{"formula": "orthorhombic GdRu2Al10", "sg": "No. 63", "xc": "r2SCAN meta-GGA", "shear modulus [GPa]": 78.0, "Young's modulus [GPa]": 193, "Poisson ratio": 0.24, "density [g/cm³]": 4.98, "hydrostatic bulk modulus [GPa]": 123, "universal anisotropy index": 0.16}
{"formula": "monoclinic Ba3Ga2Sn4", "sg": "No. 12", "xc": "r2SCAN meta-GGA", "shear modulus [GPa]": 27.1, "Young's modulus [GPa]": 65.8, "Poisson ratio": 0.21, "density [g/cm³]": 5.70, "hydrostatic bulk modulus [GPa]": 37.9, "universal anisotropy index": 0.81}